PBE predicts that Cr6MgGe6 (space group P6/mmm) has a unit-cell volume (13 atoms) of 183.6 Å³. r2SCAN predicts that Re3B (space group Cmcm) has a unit-cell volume (Z = 4) of 197.0 Å³. HSE06 predicts that Rh3IrMo8Nb4 (space group Cm) has a unit-cell volume of 499.5 Å³ and a number of atoms in the cell of 32. MACE-MPA-0 (machine-learned potential) gives SnCuNiPd (space group Pmmm) a unit-cell volume of 58.19 Å³ and a number of atoms in the cell of 4. r2SCAN+rVV10 gives VWSe3Te (space group P3m1) a unit-cell volume (Z = 1) of 131.0 Å³. PET-OMAD-S (machine-learned potential) predicts that PdTiGe (space group P63/mmc) has a unit-cell volume of 89.28 Å³ and a number of formula units Z of 2. r2SCAN+U+rVV10 predicts that Fe2ZnRbBr8 (space group C2/m) has a unit-cell volume (24 atoms) of 746.2 Å³. r2SCAN predicts that ZnMgCd6S6Se2 (space group Fmm2) has a unit-cell volume of 1604 Å³ and a number of formula units Z of 4. r2SCAN+rVV10 predicts that Mn2NbSc (space group P4/mmm) has a unit-cell volume (4 atoms) of 69.39 Å³. PBEsol gives CaCH2O3Cl (space group C2/m) a unit-cell volume (Z = 4) of 369.7 Å³. PBE gives TiSnSiO6 (space group P1) a unit-cell volume of 153.4 Å³, a number of atoms in the cell of 9 and a volume per atom of 17.04 Å³. r2SCAN predicts that Zr3AuP (space group Cmcm) has a unit-cell volume of 412.6 Å³ and a number of atoms in the cell of 20.